First-principles data

Calculations on YScCTe [P-3m1] with HSE06 hybrid DFT yield a computed band gap including spin-orbit coupling of 0.00 eV. Calculations on a configurationally random alloy of SrGe$_{0.375}$Si$_{0.625}$O$_{3}$ [C2/c] with HSE06 hybrid DFT yield a computed band gap including spin-orbit coupling of 5.80 eV, a computed E$_{g}$ (direct) of 5.93 eV and a computed bowing constant of the band gap of 0.85 eV. Calculations on Pt$_{3}$Te$_{2}$ [R32] with r2SCAN meta-GGA yield a computed band gap including spin-orbit coupling of 0.00 eV. With r²SCAN+rVV10, we obtain for CsTeCl$_{6}$ [R-3m] a computed band gap including spin-orbit coupling of 0.00 eV. With HSE06 hybrid DFT, we obtain for a configurationally random alloy of Mg$_{0.636}$Cd$_{0.364}$Se [P6$_{3}$mc] a computed band gap including spin-orbit coupling of 2.69 eV and a computed bowing constant of the band gap of 0.51 eV. With r2SCAN meta-GGA, we obtain for ThSn$_{2}$ [Cmcm] a computed band gap including spin-orbit coupling of 0.00 eV. Calculations on K$_{2}$Cu$_{5}$Te$_{5}$ [Cmcm] with HSE06 hybrid DFT yield a computed band gap including spin-orbit coupling of 0.00 eV. Calculations on ScAgSn [F-43m] with HSE06 hybrid DFT yield a computed band gap including spin-orbit coupling of 0.00 eV.